* C2Co2CrFe3Y2 in Fmmm, no. 69: PBEsol excess enthalpy over a mechanical mixture of P4/mmm YFe2CoC and P4/mmm YCr2CoC -0.468 meV atom⁻¹, ν_VRH 0.283, longitudinal wave speed c_L in a polycrystal 6.154 km/s, transverse wave speed c_T in a polycrystalline solid 3.386 km/s, Θ_D (elastic) 493.1 K